We ran r2SCAN on Sc3TiAl4 (P4/mmm, tetragonal) and found that its μ_Ti is 0.74 Bohr magnetons. We ran PBEsol on a (100) surface slab of BaMnFeP2 (about 8 Å thick, with Co for the outermost Mn) and found that its mean NN distance is 2.375 Å, its thickness between the outermost atoms is 6.143 Å and its nearest-neighbour separation between a substitutional atom and the host film is 2.111 Å. When Ca2RuZn2 (Immm) is calculated with r2SCAN, the absolute value of the nuclear quadrupole coupling constant of ruthenium is 64.8 MHz, the highest Ru NQR frequency is 19.2 MHz, the principal component of the electric field gradient at the zinc site is 5.84 ×10²¹ V/m², the Zn quadrupolar asymmetry parameter ηQ is 0.96, the absolute value of the nuclear quadrupole coupling constant of zinc is 17.2 MHz and the highest Zn NQR frequency is 4.59 MHz. When RbYbBr3 (Pm-3m, cubic) is calculated with HSE06, the bulk modulus B is 23 GPa. We ran r2SCAN on alumina with a Cd3Mn overlayer (remark: a learned potential made the glass; this method failed a lab check: effective work function on HfO₂) and found that its EWF is 3.840 eV. We ran r2SCAN+U+rVV10 on Rb2WBr2Cl4 (I4/mmm, tetragonal) and found that its B/G is 1.83, its vl is 2.70 km/s, its S-wave velocity VS is 1.52 km/s, its Debye-averaged speed of sound is 1.69 km/s, its Debye characteristic temperature is 164 K and its κph,min is 0.34 W m⁻¹ K⁻¹. When Li3Sc3Ag3Al2Ga (Imm2) (-0.5% biaxial strain in the (001) plane) is calculated with PET-MAD-S 1.6 (machine-learned potential), the atomic volume is 17 Å3/atom. We ran r2SCAN with HSE06 band edges on tantalum on the zinc site in ZnTaO3F (P-1, triclinic) (in the growth that favours it most) (remark: further charges may be stable) and found that its charge-state +3 formation energy (EF at the VB maximum) is -9.73 eV, its charge-state +2 formation energy (EF at the VB maximum) is -5.49 eV, its charge-state +1 formation energy (EF at the VB maximum) is -1.29 eV, its charge-state 0 formation energy (EF at the VB maximum) is 3.23 eV and its charge-state -1 formation energy (EF at the VB maximum) is 8.23 eV. When Al3BSbAs3 (Amm2) is calculated with LDA+SOC, the computed Eg is 0.6 eV. We ran r2SCAN on CaAgScS3 (P21/m, monoclinic) and found that its specific heat at constant volume at 298 K is 0.479 J/(g K). We ran r2SCAN with HSE06 band edges on a strontium substitutional on silver in Ag2BeSiS4 (I-4, tetragonal) (site 2c at 0 0.5 0.25, in the growth that favours it most) and found that its formation energy with the Fermi level at midgap is 1.80 eV. When amorphous HfO2-ZrO2-Y2O3-TiO2 (30.9 mol% ZrO2, 8.5 mol% TiO2 and 6.4 mol% Y2O3, balance HfO2) is calculated with r2SCAN+rVV10 (remark: a learned potential made the glass; this method failed its lab check; its conductivities tend to be low), the kAF (T = 100 K) is 0.416 W m⁻¹ K⁻¹, the kAF (T = 150 K) is 0.590 W m⁻¹ K⁻¹, the kAF (T = 200 K) is 0.720 W m⁻¹ K⁻¹, the kAF (T = 250 K) is 0.814 W m⁻¹ K⁻¹, the kAF (T = 400 K) is 0.963 W m⁻¹ K⁻¹ and the kAF (T = 500 K) is 1.01 W m⁻¹ K⁻¹. We ran TPSS on trirutile zinc tantalate (remark: doubtful: it includes the strain energy of another functional's geometry) and found that its formation energy is -2.5 eV per atom. When Sc7Ge2Te2 (Imm2, orthorhombic) is calculated with r2SCAN, the average atomic basin volume of scandium from Bader analysis is 14.7 Å3, the average atomic basin volume of germanium from Bader analysis is 34.2 Å3 and the average atomic basin volume of tellurium from Bader analysis is 37.5 Å3. When HfSn3S3Se5 (P3m1, trigonal) is calculated with r2SCAN+rVV10, the hole effective mass (harmonic mean over directions) is 0.603 m_0. When a hydrogen interstitial defect in Na3Cd2AsO6 (C2/m, monoclinic) is calculated with r2SCAN with HSE06 band edges (remark: further charges may be stable), the number of singly occupied orbitals in the +1 charge state is 0.00 and the number of singly occupied orbitals in the 0 charge state is 1. We ran r2SCAN on the (100) AuSn5P4 surface (I4/mmm, tetragonal) (5.9 Å film) (remark: doubtful: the cells may differ in a second way, such as a distortion that only some of them made, so their differences needn't come from the stated change) and found that its surface energy γ is 0.7 J m⁻². We ran r2SCAN on Ba2ZnIn3 (Cm, monoclinic) and found that its intrinsic resistivity at 300 K is 62 μΩ·cm. We ran PBEsol on NaLiCuPS4 (I-4, tetragonal) (+0.8% biaxial strain in the (001) plane) (remark: without LO-TO splitting) and found that its ω_max(Γ) is 516 cm⁻¹. We ran r2SCAN on HoPtBi (F-43m) and found that its mean Bader charge on holmium atoms is 1.67 e, its mean Bader charge on platinum atoms is -1.50 e and its mean Bader charge on bismuth atoms is -0.17 e. When CuInGa4S8 (P-42m, tetragonal) is calculated with PBEsol, the conduction-band effective mass is 0.18 m_0. When the (001) CaIn2Ir4Sn4 surface (I-42m, tetragonal) (14.5 Å film) is calculated with r2SCAN, the mean NN distance is 2.673 Å, the z_max − z_min of the slab's atomic positions is 13.77 Å and the shortest interatomic distance is 2.549 Å. When NaCaAlSi2O7 (P21, monoclinic) is calculated with HSE06, the computed Eg is 6.5 eV. When CrFe7Be15Si (R3m, rhombohedral) is calculated with r2SCAN, the bulk modulus B is 156 GPa.